Within r2SCAN meta-GGA, rhombohedral CaAlSn<sub>5</sub> (space group R-3m) is found to have a density of 5.01 g/cm³, an energy above competing phases of 43 meV/atom, a cohesive energy of 3.33 eV/atom and a states at Fermi level of 0.12 per eV per atom.
Within r2SCAN meta-GGA, SiNbO4 (space group I-4m2) is found to have a density of 4.698 g/cm³, a mean distance to the nearest neighbour of 1.815 Å, a lattice constant a of 3.661 Å, a lattice constant c of 9.755 Å and a mean distance from the Si site to its 6 nearest neighbours of 1.816 Å.
Within r2SCAN+rVV10, amorphous Si67Al21Zr12 oxynitride with 64% N (remark: a learned potential made the glass) is found to have a density of 3.304 g/cm³, a Young's modulus of 180.610 GPa, a mean coordination of the cations of 4.254, a mean bond length of 1.816 Å and a formation energy of -1.814 eV/atom.
orthorhombic Ba<sub>2</sub>Sc<sub>2</sub>O<sub>5</sub> (space group Ima2) was studied in r2SCAN meta-GGA, where its density equals 5.03 g/cm³, its energy above competing phases equals 33 meV/atom and its cohesive energy equals 6.33 eV/atom.
Within r2SCAN meta-GGA, Th4CdGa3 (space group Imm2) is found to have a density of 9.74 g/cm³, an energy above competing phases of 50 meV/atom, a cohesive energy of 4.61 eV/atom and a states at Fermi level of 0.57 per eV per atom.
Within r2SCAN meta-GGA, trigonal CeSc<sub>2</sub>In<sub>9</sub>(BO<sub>3</sub>)<sub>12</sub> (space group P-3) is found to have a density of 5.12 g/cm³, an energy above competing phases of 2 meV/atom and a cohesive energy of 6.04 eV/atom.
Within r2SCAN+rVV10, tetragonal Eu<sub>4</sub>Sb<sub>2</sub>O (space group I4/mmm) is found to have a density of 7.35 g/cm³, an energy above competing phases of -43 meV/atom, a cohesive energy of 4.42 eV/atom and a states at Fermi level of 0.08 per eV per atom.
Within r2SCAN meta-GGA, tetragonal Nb<sub>3</sub>NiSi<sub>2</sub> (space group P4<sub>2</sub>/mmc) is found to have a density of 7.14 g/cm³, an energy above competing phases of 201 meV/atom, a cohesive energy of 6.06 eV/atom and a states at Fermi level of 0.60 per eV per atom.